First-principles data

NaLa₁₆Cu₁₅Sb₃₂ [I4̄2m]
functional: DFT-r2SCAN
magnetic moment per formula unit: 0.00 μB

U₅N₄Te₃ [P4/mmm]
functional: DFT-PBE
magnetic moment: 11.93 μB per formula unit

La₃BN₄ [Pnma]
functional: DFT-r2SCAN
magnetic moment per formula unit: 0.00 μB

Li₂SnSe₃ [Cc]
functional: r²SCAN+rVV10
total magnetic moment: 0.00 μB per formula unit

delafossite AgTaN₂
functional: r²SCAN+rVV10
net moment: 0.00 μB/formula unit

MgMn₄S₅ [I4/mmm]
functional: DFT-r2SCAN
net moment per formula unit: 0.00 μB

ScVCrGa [F4̄3m]
functional: DFT-r2SCAN
net moment: 0.73 μB/formula unit

Sr₂HoMoO₆ [P2₁/c]
functional: DFT-r2SCAN
remark: 4f moments left out; the magnetic order is undecided
total magnetic moment: 1.0 μB per formula unit

CuV2O6 [P-1]
functional: LDA+U
total spin moment per formula unit: 1.00 μB

Cs₂MnFeS₄ [Imm2]
functional: DFT-PBE
remark: not the ground state
net moment: 4.28 μB per formula unit

ScHf₂Po₃Te₃ [P3̄1m]
functional: r²SCAN+rVV10
total spin moment: 0.00 μB/formula unit

spinel CoFe2O4 [Fd-3m]
functional: DFT-PBEsol
remark: doubtful: the run may have ended in a false, metastable or unconverged electronic or spin state
magnetic moment: 5.00 μB per formula unit

YZrAs [I4/mmm]
functional: DFT-r2SCAN
net magnetic moment per formula unit: 0.38 μB

Ba₄Ag₃Mn₂O₄Se₄ [Ibam]
functional: DFT-r2SCAN
remark: the magnetic order is undecided
magnetic moment per formula unit: 0.00 μB

Sr₂Mn₂OTe₂F₂ [I4/mmm]
functional: r²SCAN+rVV10
net magnetic moment per formula unit: 0.00 μB

CaCoPtO₆ [P312]
functional: r²SCAN+rVV10
remark: another spin order may be lower
net magnetic moment per formula unit: 3.00 μB